DFT results

## SnPt2Se6 (C2/m)
r2SCAN+rVV10 and r2SCAN results
average LO phonon energy: 20 meV

## monoclinic GaAlO3 (C2/m), electrons
HSE06 + SOC results
Seebeck coefficient at 900 K and a carrier concentration of 1e+18 cm⁻³: -502 uV/K
Seebeck coefficient at 900 K and a carrier concentration of 1e+19 cm⁻³: -306 uV/K
Seebeck coefficient at 900 K and a carrier concentration of 1e+20 cm⁻³: -131 uV/K